DFT results

Calculations on ScAlN$_{2}$ (space group Pca2$_{1}$) with DFT (PBEsol) yield a conventional cell volume of 186.4 Å³ and a number of formula units Z of 4.